Calculated properties

| Formula | Functional | Remark | Result |
|---|---|---|---|
| interface of Ge with AlAs0.5P0.4375Sb0.0625, pseudomorphic on GaAs(110) | HSE06 + spin-orbit coupling | - | valence band offset ΔEv (positive if lower in the second layer) 1.247 eV; computed energy gap of the first layer 0.711 eV; computed energy gap of the second layer 1.824 eV |
| interface of AlGaN (Al fraction 0.6875) with AlN, pseudomorphic on AlN(0001) | HSE06 + spin-orbit coupling | this method failed a lab check: barrier for holes | valence band offset ΔEv (positive if lower in the second layer) 0.279 eV |
| interface of In0.4375Al0.125Ga0.4375P with Ge, pseudomorphic on Ge(110) | HSE06 + spin-orbit coupling | - | valence band offset ΔEv (positive if lower in the second layer) -1.095 eV; computed energy gap of the first layer 2.121 eV; computed energy gap of the second layer 0.716 eV |
| interface of β-(Al0.25Ga0.75)2O3 with β-AlIn0.5Ga0.5O3, pseudomorphic on β-(Al0.25Ga0.75)2O3(010) | a dielectric-dependent hybrid + spin-orbit coupling | this method failed a lab check: barrier for holes | valence band offset ΔEv (positive if lower in the second layer) 0.125 eV |